According to DFT (PBEsol), CsGaCl3(0 1 0) (P-1) (6.6 Å film) has a surface electron affinity of 2.0 eV. At the r2SCAN+rVV10 level, La2CuScTe5(0 0 1) (Cmc2_1) (outermost layer a half-occupied layer of La, subsurface Te and La, from the bulk band edges) shows a surface electron affinity of 4.0 eV. According to r2SCAN meta-GGA, AgNi(SO4)2(0 1 0) (P-1) (outermost layer O (out of SO), subsurface S (out of SO) and O, from the bulk band edges) has a surface electron affinity of 8.5 eV. According to r2SCAN+rVV10, Tl2PtCl6(1 1 1) (Fm-3m) (outermost layer TlCl3, subsurface Pt, from the bulk band edges) has a surface electron affinity of 5.4 eV. At the HSE06 hybrid DFT level, Cs2MgCl4(1 0 1) (Pnma) (outermost layer a half-occupied layer of Cl, subsurface a half-occupied layer of Cl and CsMg, from the bulk band edges) shows a surface electron affinity of 1.7 eV. At the HSE06 hybrid DFT level, the (11-1) surface of Mg3ZnO4 (Cm) (ending in Mg2O2 over MgZnO2, from the bulk band edges) shows a surface electron affinity of 2.0 eV. At the r2SCAN meta-GGA level, AuGeP(1 1 0) (C2) (outermost layer P, subsurface Au, from the bulk band edges) shows a surface electron affinity of 4.9 eV. According to DFT (PBEsol), the (11-20) surface of In3Ga2As2Sb3 (R3m) (6.6 Å film) has a surface electron affinity of 4.6 eV. At the r2SCAN+rVV10 level, BaIn2As2(0 0 1) (P2/m) (outermost layer Ba, subsurface In, from the bulk band edges) shows a surface electron affinity of 2.9 eV. At the HSE06 hybrid DFT level, the (001) surface of Ba2Ge2Te5 (Pna21) (ending in half a plane of Te over Te and Ge, from the bulk band edges) shows a surface electron affinity of 4.5 eV. According to r2SCAN meta-GGA, the (001) surface of Pr3SbO7 (Cmcm) (ending in 2 O over PrSb, from the bulk band edges) (remark: 4f levels left out) has a surface electron affinity of 2.3 eV. According to r2SCAN+D3(BJ), a 2D slab of Sb4SSeTe4 (Cm) (1 layer) (remark: doubtful) has a surface electron affinity of 4.0 eV. At the HSE06 hybrid DFT level, AgCd2InS4(1 1 0) (I-42m) (outermost layer AgInS2, subsurface Cd2S2, from the bulk band edges) shows a surface electron affinity of 4.7 eV. According to r2SCAN meta-GGA, LaY2TaO7(0 0 1) (Cmcm) (outermost layer Y2O3, subsurface 2 O, from the bulk band edges) has a surface electron affinity of 1.0 eV. According to r2SCAN+rVV10, zinc-blende InAs(1 1 0) (outermost layer InAs, subsurface InAs, from the bulk band edges) has a surface electron affinity of 5.0 eV. Experiment gives the (110) surface of InAs (F-43m) a surface electron affinity of 4.9 eV (single crystal, (110) face, photoelectric threshold minus gap). At the rVV10 level, a 2D slab of Zr3S5Te (P31m) (3 layers) (remark: doubtful) shows a surface electron affinity of 5.3 eV. At the r2SCAN meta-GGA level, LuAlO3(1 0 0) (Pnma) (outermost layer 2 O, subsurface Lu, from the bulk band edges) shows a surface electron affinity of 0.3 eV. According to HSE06 hybrid DFT, C12H8FeN10(0 0 1) (C2/m) (outermost layer H, subsurface N, from the bulk band edges) has a surface electron affinity of 2.7 eV. According to TASK, AgAlSe2(10-10) (R-3m) (6.4 Å film) has a surface electron affinity of 4.1 eV. According to r2SCAN meta-GGA, olivine-type MgAl2S4(0 1 0) (outermost layer a half-occupied layer of AlS2, subsurface MgAlS2, from the bulk band edges) has a surface electron affinity of 3.8 eV. According to r2SCAN+rVV10, MgCdSe2(1 0 0) (P-4m2) (outermost layer MgSe, subsurface CdSe, from the bulk band edges) has a surface electron affinity of 4.1 eV. According to r2SCAN meta-GGA, the (001) surface of Nb2Ir2InSb (I-42d) (ending in Nb2InSb over 2 Ir, from the bulk band edges) has a surface electron affinity of 3.9 eV. According to r2SCAN meta-GGA, RbH2PO2(0 0 1) (Pnma) (outermost layer 2 H, subsurface Rb, from the bulk band edges) has a surface electron affinity of 0.1 eV. According to r2SCAN meta-GGA, ScNbO4(0 1 0) (C2/c) (10.5 Å film) (remark: doubtful: the cells may differ in a second way, such as a distortion that only some of them made, so their differences needn't come from the stated change) has a surface electron affinity of 3.1 eV. According to optB88-vdW, a 2D slab of GeSSe (remark: doubtful) has an electron affinity of 4.2 eV. At the HSE12 level, SrMoO4(1 0 0) (Cmcm) (7.6 Å film) shows a surface electron affinity of 2.6 eV. At the HSE06 hybrid DFT level, NiAs2O6(10-11) (P-31m) (outermost layer O, subsurface O and As, from the bulk band edges) shows a surface electron affinity of 4.5 eV. According to HSE12s, trigonal Na3InCl6(0001) (12.4 Å film) has a surface electron affinity of 3.9 eV. According to HSE06 hybrid DFT, In3Al2Sb5(11-20) (R3m) (9.0 Å film) has a surface electron affinity of 3.8 eV. According to HSE06 hybrid DFT, Bi on the Se site in a sheet of Th2S2SeH2 (1 in 4) has an electron affinity of 6.5 eV. According to HSE06 hybrid DFT, Ba2YNbO6(1 1 0) (Fm-3m) (outermost layer 2 O, subsurface Ba2YNbO2, from the bulk band edges) has a surface electron affinity of 2.1 eV. According to HSE06 hybrid DFT, Sr2NbN3(0 1 0) (C2/c) (outermost layer 2 Sr, subsurface 2 N, from the bulk band edges) has a surface electron affinity of -0.5 eV.